First-principles data

Formula, Space group, Functional, "Resistivity times mean free path, ρλ (along c) [10⁻¹⁶ Ω m²]"
tetragonal HfGaAs, #129, r2SCAN, 11.02